terbium(III) sulfide (Pnma) was studied in AMSET (on r2SCAN's bands), where its μe in the photodiode equals 66.0 cm² V⁻¹ s⁻¹ and its hole mobility in the photodiode equals 27.3 cm² V⁻¹ s⁻¹.

Mo2Te3Se (P3m1) was studied in AMSET (on HSE06's bands), where its μe in the photodiode equals 250.8 cm² V⁻¹ s⁻¹ and its hole mobility in the photodiode equals 126.3 cm² V⁻¹ s⁻¹.

Within AMSET (on r2SCAN's bands), tellurium disulfide (R-3m) is found to have a μe in the photodiode of 129.5 cm² V⁻¹ s⁻¹ and a hole mobility in the photodiode of 10.8 cm² V⁻¹ s⁻¹.

YInSe3 (Pnma) (wavelength: 670, thickness: 2000, diameter: 20, bias: 3, gap: HSE06, bands: semilocal) was studied in AMSET (on r2SCAN's bands), where its μe in the photodiode equals 51.8 cm² V⁻¹ s⁻¹ and its hole mobility in the photodiode equals 7.6 cm² V⁻¹ s⁻¹.